Simulation summary

According to r2SCAN, TiIr2 [C2/m] has a plasma frequency of 4.38 eV, a rms Fermi velocity of 4.85 ×10⁵ m/s, a resistivity times mean free path of 13.5 ×10⁻¹⁶ Ω m², a lowest plasma frequency of 3.67 eV, a highest plasma frequency of 4.82 eV and a resistivity times mean free path along best axis of 11.5 ×10⁻¹⁶ Ω m².